Task: estimate the r²SCAN result for Hg₃S₂Cl₂ (F222).
Answer: magnetic moment 0.00 μB/atom

Task: estimate the PET-MAD-S 1.6+D3(BJ) (machine-learned potential) result for a two-dimensional structure of ordered In₀.₅Ga₀.₅Se₀.₇₅Te₀.₂₅ (Pm) (N = 2 layers).
Answer: cleavage energy 0.28 J/m2